{"compound": "Pb2GeO4", "space_group": "Pmc21", "method": "MACE-MPA-0 (machine-learned potential)", "remark": "doubtful: it relaxed to a cell whose proportions differ from the given one's by over 8%", "conventional cell volume (Z = 4) [Å³]": 517.0}
{"compound": "AlSb", "method": "PET-MAD-S 1.6 (machine-learned potential)", "unit cell volume [Å³]": 236.5, "number of formula units Z": 4}
{"compound": "Pd6InTe2", "space_group": "P-62m, #189", "method": "r2SCAN meta-GGA", "unit cell volume [Å³]": 161.9, "number of formula units Z": 1}
{"compound": "breithauptite (NiSb)", "method": "optB88-vdW", "cell volume V (4 atoms) [Å³]": 71.00}
{"compound": "RuNi2Al3", "space_group": "P4/mmm", "method": "GGA-PBEsol", "unit cell volume [Å³]": 73.66, "number of formula units Z": 1}
{"compound": "Pd3FeZn2", "space_group": "P4/mmm, #123", "method": "HSEsol", "cell volume V (6 atoms) [Å³]": 82.82, "volume per atom [Å³]": 13.80}
{"compound": "RbGeBi", "space_group": "P63mc, #186", "method": "SevenNet-0 (machine-learned potential)", "conventional cell volume (6 atoms) [Å³]": 233.9, "volume per atom [Å³]": 38.98}
{"compound": "BaScTe3", "space_group": "C2/m, #12", "method": "PET-OMat-S (machine-learned potential)", "remark": "doubtful: it relaxed to a cell whose proportions differ from the given one's by over 8%", "cell volume [Å³]": 787.4, "number of formula units Z": 4}
{"compound": "CuPt-ordered Ga2PAs", "space_group": "R3m, #160", "method": "MS0", "volume of the unit cell (hexagonal axes) [Å³]": 258.9, "number of formula units Z": 3}
{"compound": "Nb4Pb4BiSb3", "space_group": "I4mm, #107", "method": "PET-OMat-S (machine-learned potential)", "conventional cell volume [Å³]": 578.7, "number of formula units Z": 2, "volume per atom [Å³]": 24.11}
{"compound": "bcc Fe", "space_group": "Im-3m, #229", "method": "DFT-LDA", "unit cell volume [Å³]": 21.00, "number of atoms in the cell": 2}
{"compound": "CdAs2", "space_group": "I4122, #98", "method": "r2SCAN meta-GGA", "unit-cell volume [Å³]": 305.4, "number of atoms in the cell": 12}
{"compound": "LiAl4", "space_group": "P-3m1, #164", "method": "r2SCAN meta-GGA", "cell volume V (5 atoms) [Å³]": 81.20}
{"compound": "RbCuO2", "space_group": "Cmcm, #63", "method": "PET-OMAD-S (machine-learned potential)", "unit-cell volume [Å³]": 307.7, "number of atoms in the cell": 16}
{"compound": "NiGe2P3", "space_group": "Cm, #8", "method": "r2SCAN meta-GGA", "conventional cell volume [Å³]": 442.1, "number of formula units Z": 4}
{"compound": "ordered Ba0.5Sr0.5As2F8", "space_group": "C2/m, #12", "method": "SevenNet-l3i5+D3(BJ) (machine-learned potential)", "cell volume V [Å³]": 666.9, "number of atoms in the cell": 44}
{"compound": "Ti5Si", "space_group": "Cmmm, #65", "method": "r2SCAN meta-GGA", "unit-cell volume [Å³]": 193.4, "number of atoms in the cell": 12, "volume per atom [Å³]": 16.11}
{"compound": "Ba2ZnB2S6", "space_group": "C2/m, #12", "method": "r2SCAN meta-GGA", "cell volume V [Å³]": 496.3, "number of atoms in the cell": 22}
{"compound": "hexagonal Ge2Sb2Te5", "space_group": "P-3m1", "method": "r2SCAN+D4", "cell volume (9 atoms) [Å³]": 270.4}
{"compound": "K2Pd3Ge", "space_group": "R-3m, #166", "method": "r2SCAN meta-GGA", "cell volume V (hexagonal axes, 18 atoms) [Å³]": 356.0}
{"compound": "ZrOSe", "space_group": "P4/nmm", "method": "DFT-LDA", "unit cell volume [Å³]": 85.19, "number of atoms in the cell": 6, "volume per atom [Å³]": 14.20}
{"compound": "TiTa6Nb", "space_group": "Amm2, #38", "method": "r2SCAN meta-GGA", "unit-cell volume (Z = 2) [Å³]": 287.2}
{"compound": "Zr5As3P", "space_group": "P63/mcm, #193", "method": "r2SCAN meta-GGA", "cell volume [Å³]": 333.2, "number of atoms in the cell": 18, "volume per atom [Å³]": 18.51}
{"compound": "NaInSe2", "space_group": "I-42d", "method": "PET-OMat-S+D3(BJ) (machine-learned potential)", "volume of the unit cell (16 atoms) [Å³]": 470.6}